Computed values

1. amorphous GeO1.71N0.19 gate dielectric on Si: DFT-r2SCAN (remark: a learned potential made the glass; this method failed its lab check) density of the insulating layer 3.730 g/cc, insulator's high-frequency relative permittivity ε_∞ 2.779
2. orthorhombic Ca2SnGeN4 (space group No. 31): DFT-r2SCAN (remark: signs depend on the cell's orientation) r51 0.78 pm/V, r33 -0.69 pm/V, r23 -0.63 pm/V, r42 -0.25 pm/V, r13 0.24 pm/V
3. tetragonal Sr2HfO4 (space group No. 138): DFT-r2SCAN bulk modulus B_0 129 GPa
4. orthorhombic Lu7Pt16Cu7BeZn (space group No. 44): DFT-r2SCAN calculated band-gap energy 0.00 eV
5. cubic BeS(110)/skutterudite IrAs3(110) stack: r2SCAN+rVV10 work of separation per unit area 0.670 J/m^2, d_min (film–substrate) 2.22 Å, interface dipole potential 0.00285 eV
6. tetragonal InAlSb2 (space group No. 122), Sb_In: r2SCAN+rVV10 with HSE06 band edges (remark: further charges may be stable) ZPL energy for electron capture by the +1 charge state 0.67 eV, reorganization energy for electron capture by the q = +1 defect 0.11 eV, average vibrational quantum for electron capture by a centre of charge +1 24 meV, lower bound to the Huang-Rhys S factor for electron capture at a centre in charge state +1 4.6, classical ΔE_b for nonradiative electron capture at charge +1 0.74 eV, peak photon energy emitted if electron capture by the +1 charge state is radiative 0.56 eV
7. WTe3O12 (space group P2): DFT-r2SCAN α_e 1.63, polaron binding energy E_pol (electron) 124 meV, electron polaron mass 0.81 m_e, average LO phonon energy 74 meV
8. orthorhombic Hf4FeGa3 (space group No. 25): DFT-r2SCAN shortest Ga–Ga distance 2.49 Å, shortest Fe–Ga distance 2.52 Å, shortest Hf–Fe distance 2.62 Å, shortest Hf–Ga distance 2.75 Å
9. LaScO3/AgTaO3 heterostructure on KNbO3(001): a dielectric-dependent hybrid + spin-orbit coupling (remark: this method failed a lab check: barrier for electrons) conduction band offset E_c(AgTaO3) − E_c(LaScO3) -2.326 eV
10. triclinic C12H16CoN6O2S2 (space group No. 2): r2SCAN+rVV10 300 K effective density of valence-band states N_V 8.1e+20 cm^-3, spacing between the uppermost valence band and the next one of like spin 0.08 eV, energy separation between the spin-up and spin-down valence-band maxima 0.39 eV
11. monoclinic Na2Sr3PbO6 (space group No. 12): DFT-r2SCAN mean atomic volume 15.1 Å3/atom
12. cubic CrRh2S4 (space group No. 227): SCAN+rVV10 total magnetic moment per atom 0.00 μB per atom
13. cubic HfC(100)/cubic NaBr(100) stack: r2SCAN+rVV10 d_min (film–substrate) 2.87 Å, interface dipole potential 0.539 eV
14. triclinic Ni2Rh3Ir2 (space group No. 2): DFT-r2SCAN 45 component of the elastic stiffness tensor in Voigt notation 22.5 GPa, 46 component of the elastic stiffness tensor in Voigt notation 13.9 GPa, 56 component of the elastic stiffness tensor in Voigt notation 11.9 GPa
15. orthorhombic CdBi2 (space group No. 58): r2SCAN+rVV10 Cd-4d N(E_F) per eV per Cd atom 0.018, Bi-6s N(E_F) per eV per Bi atom 0.033, Bi-6p N(E_F) per eV per Bi atom 0.57
16. rhombohedral KFe(CO3)2 (space group No. 148): r2SCAN+U total magnetic moment per atom 0.00 μB per atom
17. monoclinic SbS2 (space group No. 4): r2SCAN+rVV10 B/G 1.17, longitudinal elastic wave velocity (v_l) 3.13 km s⁻¹, S-wave velocity V_S 1.98 km s⁻¹, mean sound speed 2.18 km s⁻¹, Debye temp. 225 K, minimum lattice thermal conductivity 0.47 W/(m·K)
18. orthorhombic Ba2BiInS5 (space group No. 36), Bi_In: r2SCAN+rVV10 with HSE06 band edges (remark: further charges may be stable) ZPL energy for electron capture by the +1 charge state 1.96 eV, reorganization energy for electron capture by the q = +1 defect 0.31 eV, average vibrational quantum for electron capture by a centre of charge +1 31 meV, lower bound to the Huang-Rhys S factor for electron capture at a centre in charge state +1 9.9, classical ΔE_b for nonradiative electron capture at charge +1 2.19 eV, peak photon energy emitted if electron capture by the +1 charge state is radiative 1.65 eV
19. tetragonal V5Mo4Ni (space group No. 123): DFT-r2SCAN ρλ product along the least favorable axis 15.4 ×10⁻¹⁶ Ω m², spin polarisation of the current -4 %
20. orthorhombic SrFe2Al10 (space group No. 63): DFT-r2SCAN Drude plasma frequency 1.78 eV, root mean square (RMS) electron velocity on the Fermi surface 2.51 ×10⁵ m/s, resistivity–mean free path product (ρλ) 43.5 ×10⁻¹⁶ Ω m², ω_p,min 1.50 eV, largest principal value of ω_p 2.03 eV, resistivity–mean free path product along the best axis 33.7 ×10⁻¹⁶ Ω m²
21. orthorhombic Ag2ZnGeSe2S2 (space group No. 31): DFT-HSE06 calculated band-gap energy 1.54 eV
22. monoclinic Eu2Cd2As3 (space group No. 12): r2SCAN+rVV10 interband ε_2 at 3 eV 12, interband ε_2 at 5 eV 9.6
23. rhombohedral Ga3Al2N2As3 (space group No. 160), (11-20) slab, 3.7 Å thick film: HSE03 CBM depth below vacuum 3.15 eV
24. monoclinic La2Cr2C3 (space group No. 12): DFT-r2SCAN La-5d N(E_F) per eV per La atom 0.43, La-4f N(E_F) per eV per La atom 0.070, Cr-3d N(E_F) per eV per Cr atom 0.76, C-2p N(E_F) per eV per C atom 0.091
25. monoclinic Sn2TeS (space group No. 11): DFT-r2SCAN total magnetic moment per atom 0.00 μB per atom
26. KTa0.5Nb0.5O3/AgTaO3 on SrTiO3(001): a dielectric-dependent hybrid + spin-orbit coupling valence band offset E_v(KTa0.5Nb0.5O3) − E_v(AgTaO3) -0.663 eV, calculated E_g(KTa0.5Nb0.5O3) 3.378 eV, calculated E_g(AgTaO3) 3.285 eV
27. trigonal PbHgSe2 (space group No. 156): DFT-HSE06 calculated minimum direct band gap 0.956 eV
28. rhombohedral GaGeSe (space group No. 166): r2SCAN+rVV10 shear modulus of elasticity 24.1 GPa, modulus of elasticity in tension 59.9 GPa, Poisson's ratio 0.24, mass density 5.09 g/cc, B 33.8 GPa, universal elastic anisotropy index 2.0
29. amorphous HfO2 with a crystalline Mo3TiN4 overlayer, with 2 interfacial O atoms per nm²: r2SCAN with HSE06 band edges (remark: a learned potential made the glass; doubtful) p-SBH 3.615 eV
30. orthorhombic K4ZnBi2 (space group No. 20): DFT-r2SCAN (remark: signs depend on the cell's orientation) second harmonic generation (SHG) coefficient d14 11.5 pm/V
31. TlSe-type thallium indium diselenide: r2SCAN+rVV10 CBM effective mass 0.43 m_e
32. trigonal AlGeO3 (space group No. 162), (11-24) slab: DFT-r2SCAN surface energy per unit area 1.60 J/m^2